Computed values

| formula | symmetry | method | result |
|---|---|---|---|
| Cs3Rh2O6 (cesium rhodium oxide) | R-3 | DFT-r2SCAN | dNN(Rh–O) 1.98 Å; dNN(Cs–O) 2.92 Å |
| Sr2PbI6 (strontium lead iodide) | C2/m | r2SCAN+rVV10 | dNN(Pb–I) 3.24 Å; dNN(Sr–I) 3.27 Å |
| Sc2RhAl | F-43m | DFT-r2SCAN | dNN(Sc–Al) 2.81 Å; dNN(Sc–Rh) 2.81 Å |
| K2Be2Si6O15 | Cmc2_1 | DFT-r2SCAN | dNN(Be–O) 1.57 Å; dNN(Si–O) 1.58 Å; dNN(K–O) 2.67 Å |
| C19H11NO2RuS | P-1 | r2SCAN+rVV10 | dNN(H–C) 1.08 Å; dNN(C–O) 1.15 Å; dNN(N–C) 1.34 Å; minimum C–C interatomic distance 1.38 Å; dNN(C–S) 1.77 Å; dNN(Ru–C) 1.85 Å |
| NiRhP (nickel rhodium phosphide) | P4/nmm | DFT-r2SCAN | dNN(Rh–P) 2.24 Å; dNN(Ni–P) 2.26 Å |
| RbLiMgO2 (rubidium lithium magnesium oxide) | C2/m | DFT-r2SCAN | dNN(Li–O) 1.92 Å; dNN(Mg–O) 1.97 Å; dNN(Rb–O) 3.03 Å |
| Ca2ZrPt4Ga3 | P-4m2 | DFT-r2SCAN | dNN(Pt–Ga) 2.48 Å; dNN(Zr–Pt) 2.68 Å; dNN(Ca–Ga) 3.17 Å |
| Sr2Pt5Ge4 (strontium platinum germanide) | Fmmm | DFT-r2SCAN | dNN(Pt–Ge) 2.52 Å; dNN(Sr–Ge) 3.27 Å |
| MgCr5S8 (magnesium chromium sulfide) | I-4m2 | DFT-r2SCAN | dNN(Cr–S) 2.38 Å; dNN(Mg–S) 2.41 Å |
| LaZn3As3 (lanthanum zinc arsenide) | P6_3/m | r2SCAN+rVV10 | dNN(Zn–As) 2.43 Å; dNN(La–As) 3.11 Å |
| Ca6AlSi2 (calcium aluminum silicide) | Immm | DFT-r2SCAN | minimum Si–Si interatomic distance 2.42 Å; dNN(Ca–Si) 2.99 Å; dNN(Al–Si) 3.23 Å; dNN(Ca–Al) 3.28 Å |